r2SCAN with HSE06 band edges predicts that antisite Al on the Bi sublattice in cubic Al$_{5}$Bi$_{3}$O$_{12}$ [#230] (growth conditions giving the lowest defect formation energy) (remark: further charges may be stable) has a formation energy ΔEf with the Fermi level at the center of the bandgap of 2.07 eV.
r2SCAN+rVV10 with HSE06 band edges predicts that a Znᵢ center in MgZn₂Te₃ [Cc] (in the growth that favours it most) (remark: further charges may be stable) has a formation energy ΔEf with the Fermi level at the center of the bandgap of 2.02 eV.
r2SCAN+rVV10 with HSE06 band edges gives a La_Ba center in BaPdS₂ [Cmcm] (in the growth that favours it most) (remark: further charges may be stable) a formation energy ΔEf with the Fermi level at the center of the bandgap of 0.39 eV.